| formula | functional | cell volume V [Å³] | number of formula units Z |
|---|---|---|---|
| zinc-blende boron phosphide | SevenNet-l3i5+D3(BJ) (machine-learned potential) | 90.93 | 4 |